{"compound": "CaVSi4O11", "space_group": "Pna21", "method": "r²SCAN+U", "theoretical band-gap energy [eV]": 3.1}
{"compound": "C₁₀H₁₆O₅", "space_group": "P1, No. 1", "method": "rVV10", "lowest optical-branch frequency at the BZ center (negative for an imaginary mode) [cm^-1]": 61.07}
{"compound": "half-Heusler PtGdSb", "system": "(1 0 0) surface, Pt-terminated, with GdSb beneath, from the bulk band edges", "method": "r2SCAN", "surface IP [eV]": 4.2}
{"compound": "BaWO4", "space_group": "Cmcm", "method": "PBEsol", "E_form [eV per atom]": -2.6, "measured": "BaWO4 (I41/a): formation enthalpy = -407 kcal/mol (298 K)"}
{"compound": "Al₂PtIr", "space_group": "P4/mmm, No. 123", "method": "optPBE-vdW", "lowest optical-branch frequency at the BZ center (negative for an imaginary mode) [cm^-1]": 37.36}
{"compound": "NdSmMn4Ge4", "space_group": "P4/mmm", "method": "r2SCAN", "remark": "4f moments left out", "maximum magnetic moment on an individual atom [μ_B]": 3.62, "spontaneous magnetization [T]": 0.00, "magnitude of the spin polarisation of the Fermi-level density of states [%]": 0.00, "min(E_non-FM) − E_FM [meV per magnetic atom]": -75}
{"compound": "Rb₃InI₆O₁₈", "space_group": "P-1, No. 2", "method": "r2SCAN", "remark": "without LO-TO splitting", "highest phonon wavenumber at q = 0 (without LO–TO splitting) [cm^-1]": 827}
{"compound": "In₂Mg₄Y", "space_group": "P4₂/mnm, No. 136", "method": "r2SCAN", "free-carrier plasma frequency [eV]": 3.65, "v_F,rms [×10⁵ m/s]": 5.04, "ρλ [×10⁻¹⁶ Ω m²]": 19.9, "smallest intraband plasma frequency [eV]": 3.60, "maximum plasma energy ħω_p [eV]": 3.75, "ρλ product along the best axis [×10⁻¹⁶ Ω m²]": 19.7}
{"compound": "Al₄Zn₃Ag", "space_group": "C2/m, No. 12", "method": "r2SCAN", "interband part of Im ε(ω) at a photon energy of 3 eV": 9.0, "interband part of Im ε(ω) at a photon energy of 5 eV": 1.7}
{"compound": "GaInMgO₄", "space_group": "R3m, No. 160", "method": "r2SCAN", "number of electrons in occupied 5s states per In atom": 0.6, "occupied In 5s band centre relative to the VBM [eV]": -4.16, "number of electrons in occupied 5p states per In atom": 0.7, "occupied In 5p band centre relative to the VBM [eV]": -2.50, "number of electrons in occupied 4s states per Ga atom": 0.5, "occupied Ga 4s band centre relative to the VBM [eV]": -5.53}
{"compound": "TlBr₅", "space_group": "Cm, No. 8", "method": "r²SCAN+rVV10", "effective mass m_n* for electrons 5° away from the c axis [mₑ]": 0.53, "m_e* along b [mₑ]": 4.6, "effective electron mass at 5° to the a* axis [mₑ]": 8.8}
{"compound": "Cr3GaTiSe8", "space_group": "R3m", "system": "neutral Se vacancy (next to 3 Cr), 26-atom cell, from the pure elements", "method": "PBEsol", "ΔE_f [eV]": 2.4}
{"compound": "CrTaSi", "space_group": "P-62m, No. 189", "method": "r2SCAN", "shear modulus G [GPa]": 137, "E [GPa]": 345, "Poisson ratio (ν)": 0.26, "D_calc [g cm⁻³]": 10.5, "bulk modulus (K) [GPa]": 240, "universal elastic anisotropy index": 0.32}
{"compound": "FeMoF5", "space_group": "C2/c", "method": "r²SCAN+U", "effective DOS N_v (T = 300 K) [cm^-3]": 8.6e+20, "energy separation to the next valence band of the same spin [eV]": 0.00, "energy offset to the valence-band maximum of the other spin channel [eV]": 1.96}
{"compound": "TiRb₂SeS₂", "space_group": "Cmcm, No. 63", "method": "r²SCAN+rVV10", "minimum Ti–Se interatomic distance [Å]": 2.36, "minimum Ti–S interatomic distance [Å]": 2.39, "minimum Rb–S interatomic distance [Å]": 3.31}
{"compound": "CuNiZr₄P₂", "space_group": "Pm, No. 6", "method": "r2SCAN", "Ni atomic magnetic moment μ(Ni) [μ_B]": 0.13}